DFT results

r²SCAN+rVV10 predicts that Sb<sub>3</sub>NF<sub>6</sub> (space group Pbcm) has a volume of the conventional unit cell (Z = 4) of 612.8 Å³.
r²SCAN predicts that Pb3MgNb2O9 (space group P-3m1) has a unit cell volume of 196.6 Å³, a number of formula units Z of 1 and a volume per atom of 13.11 Å³.
r²SCAN+U gives LiFeMoO4Cl (space group P21/m) a cell volume (16 atoms) of 246.9 Å³.
r²SCAN+rVV10 predicts that Tl3Ca2UTe6 (space group #12) has a unit cell volume of 829.9 Å³, a number of atoms in the cell of 24 and a volume per atom of 34.58 Å³.
HSE predicts that Y2O2S (space group P63/mmc) has a unit cell volume (Z = 2) of 164.0 Å³.
rev-vdW-DF2 predicts that ordered In<sub>0.625</sub>Ga<sub>0.375</sub>Te<sub>0.5</sub>Se<sub>0.5</sub> (space group P3m1) has a volume of the unit cell of 496.8 Å³, a number of atoms in the cell of 16 and a volume per atom of 31.05 Å³.
GGA-PBEsol predicts that In<sub>2</sub>B<sub>4</sub>N<sub>3</sub>P<sub>3</sub> (space group C222) has a unit cell volume (Z = 2) of 281.3 Å³.
r²SCAN gives YScO2 (space group R-3m) a unit cell volume (hexagonal axes, Z = 3) of 200.5 Å³.
r²SCAN+rVV10 predicts that Cu2CdSiS4 (space group I-4) has a cell volume V of 302.7 Å³ and a number of atoms in the cell of 16.
PET-MAD-S 1.6 (machine-learned potential) gives MgCu2-type CaAl<sub>2</sub> a cell volume (24 atoms) of 511.2 Å³ and a volume per atom of 21.30 Å³.
WC gives ZnSe (space group I4/m) a unit cell volume of 441.0 Å³ and a number of atoms in the cell of 16.
r²SCAN+rVV10 predicts that Mg<sub>3</sub>VRh<sub>4</sub> (space group P4/mmm) has a unit cell volume (Z = 1) of 113.0 Å³.
HSE gives ZrTiAg (space group I4mm) a volume of the unit cell of 115.3 Å³, a number of atoms in the cell of 6 and a volume per atom of 19.21 Å³.
MACE-MPA-0 (machine-learned potential) gives Pt<sub>2</sub>GeSi (space group Pmc2<sub>1</sub>) a conventional cell volume of 127.7 Å³ and a number of formula units Z of 2.
GGA-PBEsol predicts that BaPtZn<sub>3</sub> (space group I4mm) has a cell volume of 206.4 Å³ and a number of atoms in the cell of 10.
HSE06+D3 gives HOF (space group P2<sub>1</sub>2<sub>1</sub>2<sub>1</sub>) a unit cell volume (12 atoms) of 120.8 Å³.
SevenNet-0 (machine-learned potential) gives Cr3Si-type Nb<sub>3</sub>Al a unit cell volume (8 atoms) of 141.4 Å³.
DFT-LDA predicts that ordered CuGaS<sub>0.75</sub>Se<sub>1.25</sub> (space group P3m1) has a conventional cell volume (16 atoms) of 325.5 Å³.
r²SCAN gives CmMoO<sub>4</sub>Cl (space group Pc) a unit-cell volume (28 atoms) of 430.4 Å³ and a volume per atom of 15.37 Å³.
r²SCAN gives K<sub>3</sub>Tl(IO<sub>3</sub>)<sub>6</sub> (space group P-1) a volume of the unit cell of 477.4 Å³, a number of formula units Z of 1 and a volume per atom of 17.05 Å³.
GGA-PBEsol predicts that NaCu<sub>2</sub> (space group Fd-3m) has a unit cell volume of 361.7 Å³ and a number of formula units Z of 8.
PET-OMat-S+D3(BJ) (machine-learned potential) predicts that HfCl<sub>4</sub> (space group P2/c) has a conventional cell volume of 274.1 Å³ and a number of formula units Z of 2.
DFT-LDA predicts that ordered In<sub>0.5</sub>Ga<sub>0.5</sub>Se<sub>0.5</sub>Te<sub>0.5</sub> (space group Pbcm) has a unit cell volume (16 atoms) of 415.5 Å³.
GGA-PBEsol gives Zn<sub>4</sub>SiGe<sub>3</sub>O<sub>12</sub> (space group R3) a volume of the conventional unit cell (hexagonal axes) of 556.1 Å³ and a number of formula units Z of 3.